Calculated properties

Cu₃Ni₅ (#166)
functional: MVS
remark: doubtful
magnetic moment: 3.12 μB per formula unit

CsCl-type caesium auride (#221)
functional: r2SCANh
M_tot per f.u.: 0.00 μB

FGd₂HO₄TeY₂ (#119)
functional: DFT-HSE06
total spin moment: 0.00 μB/formula unit

chalcopyrite CuBSe2 (I-42d)
functional: r2SCANh
total magnetic moment per formula unit: 0.00 μB

ZrFeNi4 (F-43m)
functional: DFT-r2SCAN
total spin moment per formula unit: 4.17 μB

CaMgN₃Pu (#11)
functional: DFT-r2SCAN
total spin moment per formula unit: 3.0 μB

Ca₂MnO₆Ru (#14)
functional: DFT-r2SCAN
total magnetic moment: 1.0 μB/formula unit

TiTa2Nb2Ni14Te (I-4m2)
functional: DFT-r2SCAN
net magnetisation: 0.00 μB per formula unit

IrLiO₃ (#161)
functional: DFT-PBEsol
net moment per formula unit: 0.00 μB

CdFeO₃ (#148)
functional: DFT-r2SCAN
net magnetisation: 4.0 μB per formula unit

Fe₂LiO₃ (#2)
functional: DFT-HSE06
total magnetic moment: 0.00 μB per formula unit

La3MgAl (Cmcm)
functional: DFT-r2SCAN
total spin moment per formula unit: 0.00 μB